First-principles data

| crystal | symmetry | case | functional | result |
|---|---|---|---|---|
| AgIn₅Se₈ (silver indium selenide) | P-42m, #111 | vacant selenium site (Va_Se), Wyckoff 4n, x = 0.28, y = 0.28, z = 0.88 | r2SCAN+rVV10 with HSE06 band edges | transition level above valence band (+1/0) 0.15 eV; transition level below conduction band (+1/0) 1.03 eV |
| La-Au-Ga compound LaAuGa₂ | Cmcm, #63 | - | DFT-r2SCAN | mean interband ε2 from 800 to 2500 nm 36 |